Calculations on Cs3Bi2PuS6 (C2/m, no. 12) with r2SCAN+rVV10 yield a conduction-band effective mass of 13.00 m₀. Calculations on MgZn7O8 (Cm, no. 8) (biaxially strained by +0.8% in the (100) plane) with GGA-PBEsol yield a conduction-band effective mass of 0.17 m₀. Calculations on LaHf2F11 (Ibam, no. 72) with r²SCAN yield a conduction-band effective mass of 31.00 m₀. With r²SCAN, we obtain for RbInO2 (R-3m, no. 166) a conduction-band effective mass of 0.30 m₀. Calculations on BaSr3Sn2O8 (Cm, no. 8) with GGA-PBEsol yield a conduction-band effective mass of 0.40 m₀. With r2SCAN+rVV10, we obtain for C26H26S2 (P-1, no. 2) a conduction-band effective mass of 4.80 m₀. With DFT-LDA, we obtain for α-GeSe (-0.75% [010] uniaxial strain) (remark: doubtful) a conduction-band effective mass of 0.24 m₀. Calculations on KBe2H5 (C2) with r²SCAN yield a conduction-band effective mass of 0.74 m₀. With r2SCAN+rVV10, we obtain for C4H14F5InN2 (Ibam, no. 72) a conduction-band effective mass of 1.30 m₀. With r2SCAN+rVV10, we obtain for Ba3SiS5 (Pnma) a conduction-band effective mass of 0.88 m₀. With GGA-PBEsol, we obtain for HgAs2S4 (C2/m, no. 12) a conduction-band effective mass of 0.32 m₀. With r2SCAN+D3(BJ), we obtain for Li2AlGaTe4 (I-4) a conduction-band effective mass of 0.49 m₀.